Calculated properties

compound & space group & theory & volume of the conventional unit cell [Å³] & number of atoms in the cell \\
\hline
NiAl7 & P-6m2 & PET-OMat-S (machine-learned potential) & 123.7 & 8 \\